Calculated properties

* B1 magnesium selenide: DFT (PBEsol) conventional cell volume (8 atoms) 161.4 Å³
* triclinic Li₂ZnB₂O₅ (P1): HSE06 hybrid DFT conventional cell volume 98.30 Å³, number of formula units Z 1